DFT results

CsPdBr3 (space group C2/c) by DFT-r2SCAN => minimum interatomic distance 2.457 Å
monoclinic intermetallic Zr3Zn4In2 (space group C2/m, #12) by DFT-r2SCAN => minimum interatomic distance 2.446 Å